| crystal | space group | case | measured | theory | result |
|---|---|---|---|---|---|
| Cs2TiTe3 | Cmcm | - | - | PBE | density 4.37 g/cm³; energy above competing phases -92 meV/atom; cohesive energy 3.29 eV/atom |
| rutile vanadium(IV) oxide | P4$_2$/mnm, #136 | - | density 4.65 g/cm³ (tetragonal, theoretical density); VO2 (P21/c): cohesive energy 5.96 eV per atom (heats of formation) | PBE | density 4.62 g/cm³; energy above competing phases 6 meV/atom; cohesive energy 6.22 eV/atom; states at Fermi level 0.49 per eV per atom |
| tetragonal ruthenium(IV) sulfide | P4$_2$/mnm, #136 | - | RuS2 (laurite, Pa-3): density 6.43 g/cm³ | r2SCAN | density 5.274 g/cm³; mean distance to the nearest neighbour 2.321 Å; lattice constant a 5.341 Å; lattice constant c 3.646 Å; mean distance from the S site to its 3 nearest neighbours 2.329 Å |
| vacancy-ordered double perovskite rubidium hexabromotitanate(IV) | - | - | - | r2SCAN+rVV10 | density 4.13 g/cm³; energy above competing phases -68 meV/atom; cohesive energy 3.43 eV/atom |
| elpasolite Cs2LiLaBr6 | Fm-3m | - | Cs2LiLaBr6 (elpasolite, Fm-3m): density 4.2 g/cm³ (single crystal, Ce-doped) | r2SCAN+rVV10 | density 4.22 g/cm³; energy above competing phases 14 meV/atom; cohesive energy 3.74 eV/atom |
| cubic Li$_2$PdGe (lithium palladium germanide) | F$\bar{4}$3m, #216 | - | - | r2SCAN | density 5.86 g/cm³; cohesive energy 3.33 eV/atom; states at Fermi level 0.33 per eV per atom |
| cubic KURuO$_6$ (potassium uranium ruthenium oxide) | F$\bar{4}$3m, #216 | - | - | r2SCAN | density 6.10 g/cm³; energy above competing phases 78 meV/atom; cohesive energy 5.50 eV/atom |
| GdTa2B6 | P63/mmc | - | - | r2SCAN | density 10.27 g/cm³; energy above competing phases 95 meV/atom; cohesive energy 7.00 eV/atom; states at Fermi level 0.17 per eV per atom |
| monoclinic CuMoS$_2$ (copper molybdenum sulfide) | Pc, #7 | - | - | r2SCAN | density 5.60 g/cm³; energy above competing phases 218 meV/atom; cohesive energy 4.37 eV/atom |
| PbInI5 | P4/n | - | - | r2SCAN+rVV10 | density 5.24 g/cm³; cohesive energy 2.48 eV/atom |
| monoclinic Na$_3$Y$_2$Rh$_9$O$_{18}$ (sodium yttrium rhodium oxide) | C2/m, #12 | - | - | r2SCAN | density 6.44 g/cm³; energy above competing phases 46 meV/atom; cohesive energy 5.00 eV/atom |
| orthorhombic YOsSi (yttrium osmium silicide) | Pnma, #62 | - | - | r2SCAN | density 9.51 g/cm³; cohesive energy 6.37 eV/atom; states at Fermi level 0.828 per eV per atom |
| ScGaO3 | P63cm | - | - | r2SCAN | density 4.97 g/cm³; energy above competing phases -1 meV/atom; cohesive energy 6.05 eV/atom |
| hexagonal Rb-Hg-Bi compound RbHgBi | P6$_3$/mmc, #194 | - | - | HSE06 | density 6.74 g/cm³; energy above competing phases -70 meV/atom |
| rhombohedral MgZrN$_2$ (magnesium zirconium nitride) | R$\bar{3}$m, #166 | - | - | r2SCAN | density 5.20 g/cm³; energy above competing phases 11 meV/atom; cohesive energy 5.84 eV/atom |
| Rb2Tl8S5 | C2 | - | - | r2SCAN+rVV10 | density 7.26 g/cm³; energy above competing phases 40 meV/atom; cohesive energy 2.96 eV/atom |
| Rh₂HfMg | Fm3̄m | - | - | PBEsol | density 10.86 g/cm³; states at Fermi level 0.24 per eV per atom |
| hexagonal HfTaN$_2$ (hafnium tantalum nitride) | P$\bar{6}$m2, #187 | - | - | PBEsol | density 14.79 g/cm³; mean distance to the nearest neighbour 2.207 Å; lattice constant a 3.017 Å; lattice constant c 5.520 Å; mean distance from the Ta site to its 6 nearest neighbours 2.191 Å |
| hexagonal LuNiP (lutetium nickel phosphide) | P6$_3$/mmc, #194 | - | - | r2SCAN | density 9.24 g/cm³; energy above competing phases 10 meV/atom; cohesive energy 5.40 eV/atom; states at Fermi level 0.45 per eV per atom |
| trigonal Be$_5$B$_2$C$_2$ | P3m1, #156 | - | - | r2SCAN+rVV10 | density 2.49 g/cm³; cohesive energy 5.42 eV/atom |
| Co3InSnS2 | R-3m | - | - | PBE | density 7.10 g/cm³; energy above competing phases 20 meV/atom; cohesive energy 4.15 eV/atom; states at Fermi level 0.21 per eV per atom |
| monoclinic SrLaSn$_2$As (strontium lanthanum tin arsenide) | P2$_1$/m, #11 | - | - | r2SCAN+rVV10 | density 5.74 g/cm³; energy above competing phases 37 meV/atom; cohesive energy 4.28 eV/atom; states at Fermi level 0.05 per eV per atom |
| rhombohedral PtGeS | R3m, #160 | - | - | r2SCAN | density 8.66 g/cm³; energy above competing phases 219 meV/atom; cohesive energy 4.63 eV/atom |
| LaScBr3Cl3 | R3 | - | - | PBE | density 2.85 g/cm³; energy above competing phases 25 meV/atom; cohesive energy 4.18 eV/atom |
| CsAgBr3 | I4/mmm | - | - | r2SCAN | density 4.92 g/cm³; cohesive energy 2.61 eV/atom; states at Fermi level 0.18 per eV per atom |
| cubic Sc-Ga compound ScGa | Pm$\bar{3}$m, #221 | - | - | r2SCAN | density 5.11 g/cm³; energy above competing phases 52 meV/atom; cohesive energy 4.07 eV/atom; states at Fermi level 0.39 per eV per atom |
| monoclinic Li$_{14}$Si$_3$O$_{13}$ | C2/c, #15 | - | - | r2SCAN | density 2.34 g/cm³; energy above competing phases 43 meV/atom; cohesive energy 4.89 eV/atom |
| LiMn2Al | Fm-3m | - | - | r2SCAN | density 4.09 g/cm³; cohesive energy 3.03 eV/atom; states at Fermi level 0.287 per eV per atom |
| cubic Ir-Sn compound Ir$_3$Sn$_7$ | Im$\bar{3}$m, #229 | - | - | PBE | density 10.86 g/cm³; energy above competing phases 3 meV/atom; cohesive energy 4.66 eV/atom; states at Fermi level 0.21 per eV per atom |
| trigonal Sc$_2$CF$_2$ | P$\bar{3}$m1, #164 | - | - | r2SCAN+rVV10 | density 3.82 g/cm³; energy above competing phases -72 meV/atom; cohesive energy 6.31 eV/atom |
| monoclinic FeSeS | P2$_1$/c, #14 | spin polarisation off | - | r2SCAN | density 6.31 g/cm³; cohesive energy 3.71 eV/atom |
| rhombohedral RbAgNi$_2$F$_6$ (rubidium silver nickel fluoride) | R32, #155 | - | - | r2SCAN+U | density 5.46 g/cm³; energy above competing phases 15 meV/atom |